rev-vdW-DF2 run on monoclinic ordered Sc0.75Al0.25N (P2/m, monoclinic) (remark: doubtful: it includes the strain energy of another functional's geometry) finished: energy relative to the P21/m ordering = 21.13 meV/atom